Ni4Zr2HfAs4 [#6] by PBEsol+DMFT → electronic heat capacity coefficient γ 5.24 mJ/(mol K²)